Calculated properties

- monoclinic Al2S3 [Cc], T/K = 300: r2SCAN lattice thermal conductivity within one 100 nm grain (a) 5.4 W/(m K), lattice thermal conductivity within one 100 nm grain (b) 4.2 W/(m K), lattice thermal conductivity within one 100 nm grain (c) 7.2 W/(m K)
- β-PrZnPO, T/K = 600: r2SCAN lattice thermal conductivity within one 100 nm grain (a) 3.7 W/(m K), lattice thermal conductivity within one 100 nm grain (b) 3.7 W/(m K), lattice thermal conductivity within one 100 nm grain (c) 1.7 W/(m K)
- orthorhombic GaTeF [Pnnm], T/K = 300: r2SCAN+rVV10 lattice thermal conductivity within one 100 nm grain (a) 1.2 W/(m K), lattice thermal conductivity within one 100 nm grain (b) 0.70 W/(m K), lattice thermal conductivity within one 100 nm grain (c) 2.4 W/(m K)
- orthorhombic Ag2ZnSiS4 [Pmn21], T/K = 300: r2SCAN lattice thermal conductivity within one 100 nm grain (a) 0.94 W/(m K), lattice thermal conductivity within one 100 nm grain (b) 0.51 W/(m K), lattice thermal conductivity within one 100 nm grain (c) 0.70 W/(m K)
- Mg5Se4S [Immm], at 300 K: r2SCAN lattice thermal conductivity within one 100 nm grain (a) 3.4 W/(m K), lattice thermal conductivity within one 100 nm grain (b) 3.0 W/(m K), lattice thermal conductivity within one 100 nm grain (c) 2.4 W/(m K)
- orthorhombic CaZn2WN4 [Pmn21], T/K = 600: r2SCAN lattice thermal conductivity within one 100 nm grain (a) 3.9 W/(m K), lattice thermal conductivity within one 100 nm grain (b) 2.6 W/(m K), lattice thermal conductivity within one 100 nm grain (c) 3.5 W/(m K)
- Fe(SeO4)F [C2/c], at 600 K: r2SCAN+U lattice thermal conductivity within one 100 nm grain (a) 2.2 W/(m K), lattice thermal conductivity within one 100 nm grain (b) 1.1 W/(m K), lattice thermal conductivity within one 100 nm grain (c) 2.2 W/(m K)
- orthorhombic CaGeS2 [Pmc21], T/K = 600: r2SCAN lattice thermal conductivity within one 100 nm grain (a) 1.6 W/(m K), lattice thermal conductivity within one 100 nm grain (b) 1.3 W/(m K), lattice thermal conductivity within one 100 nm grain (c) 0.81 W/(m K)